DFT results

We ran PBE on Pt₂Hg in #227 and found that its unit cell volume (Z = 8) is 440.6 Å³ and its volume per atom is 18.36 Å³.
We ran PBEsol on MnCo₄Pd in #156 (remark: doubtful) and found that its unit cell volume is 66.66 Å³ and its number of atoms in the cell is 6.
When TaWMo₃ in #8 is calculated with PET-OMat-S (machine-learned potential), the unit cell volume is 162.9 Å³ and the number of formula units Z is 2.
When Y2RuAl in Fm-3m is calculated with r²SCAN, the unit cell volume is 344.0 Å³ and the number of atoms in the cell is 16.
We ran PET-OMAD-S (machine-learned potential) on Al₄SnSb₂Te in #121 and found that its unit cell volume (Z = 2) is 472.1 Å³ and its volume per atom is 29.51 Å³.
When zinc germanium nitride (ZnGeN₂) in #156 is calculated with PBE, the unit cell volume (4 atoms) is 48.42 Å³ and the volume per atom is 12.10 Å³.
We ran r²SCAN on Ba₃ZrPb₂O₉ in #164 and found that its unit cell volume (Z = 1) is 231.4 Å³ and its volume per atom is 15.43 Å³.
When Zr₃O in #155 is calculated with PET-MAD-S 1.6 (machine-learned potential), the unit cell volume (hexagonal axes) is 864.6 Å³ and the number of formula units Z is 12.
We ran mBEEF on Hf₃NbPd₂ in #99 and found that its unit cell volume (6 atoms) is 110.2 Å³ and its volume per atom is 18.37 Å³.
We ran r²SCAN on zinc aluminum selenide (ZnAl₂Se₄) in #88 and found that its unit cell volume is 800.2 Å³ and its number of formula units Z is 4.
When LaNi₄In₆ in #121 is calculated with r²SCAN, the unit cell volume is 430.5 Å³ and the number of atoms in the cell is 22.
We ran r²SCAN on InGa₃As₂Sb₂ in #42 and found that its unit cell volume is 868.6 Å³ and its number of formula units Z is 4.
We ran MACE-MPA-0 (machine-learned potential) on spinel cadmium chromium sulfide in #227 and found that its unit cell volume (Z = 8) is 1100 Å³.
We ran r2SCAN+rVV10 on IrIn₂ in #140 and found that its unit cell volume (12 atoms) is 237.2 Å³.
When CuAu-ordered copper aluminum disulfide is calculated with OFR2, the unit cell volume is 72.36 Å³, the number of formula units Z is 1 and the volume per atom is 18.09 Å³.
We ran PET-MAD-S 1.6 (machine-learned potential) on NbWCN in #6 and found that its unit cell volume (8 atoms) is 102.9 Å³ and its volume per atom is 12.87 Å³.
We ran LDA on In2NbVO8 in P2 and found that its unit cell volume is 134.9 Å³ and its number of formula units Z is 1.
When CaHg₂Cd₂O₄(OH)Cl in #12 is calculated with r2SCAN+rVV10, the unit cell volume is 754.6 Å³ and the number of formula units Z is 4.
When HfTi₃Si₄ in #47 is calculated with PBEsol, the unit cell volume (8 atoms) is 118.9 Å³ and the volume per atom is 14.86 Å³.
When CaNiGa2 in Cmcm is calculated with PBE, the unit cell volume (Z = 4) is 294.4 Å³ and the volume per atom is 18.40 Å³.
We ran PBEsol on CoPdCu in #164 and found that its unit cell volume (6 atoms) is 73.98 Å³ and its volume per atom is 12.33 Å³.
We ran PBE+D3(BJ) on HfPt₂Se₆ in #164 and found that its unit cell volume (9 atoms) is 193.7 Å³.
We ran r²SCAN on Rb₂UF₈ in #44 and found that its unit cell volume (Z = 2) is 394.9 Å³ and its volume per atom is 17.95 Å³.
When CuZn₂GaSe₄ in #111 is calculated with r²SCAN, the unit cell volume is 178.0 Å³ and the number of atoms in the cell is 8.
When barium oxide (BaO) in #63 is calculated with r²SCAN, the unit cell volume is 704.3 Å³ and the number of atoms in the cell is 32.
When Ag2AsPN4 in I-4 is calculated with vdW-DF3-opt1, the unit cell volume (16 atoms) is 189.1 Å³.
When Ti₄TaAl₅ in #123 is calculated with r²SCAN, the unit cell volume (10 atoms) is 161.7 Å³.
We ran PET-OMAD-S (machine-learned potential) on TiIn in #123 and found that its unit cell volume is 36.90 Å³ and its number of formula units Z is 1.
When In₂GaAlP₃Sb in #8 is calculated with PBEsol, the unit cell volume is 395.6 Å³ and the number of formula units Z is 2.
We ran PET-MAD-S 1.6 (machine-learned potential) on rock-salt mercury telluride in #225 and found that its unit cell volume is 227.3 Å³, its number of formula units Z is 4 and its volume per atom is 28.41 Å³.
When NaOsF₈ in #129 is calculated with r²SCAN, the unit cell volume (Z = 2) is 242.8 Å³.
We ran WC on TaRhCoCu in #216 and found that its unit cell volume is 211.1 Å³ and its number of atoms in the cell is 16.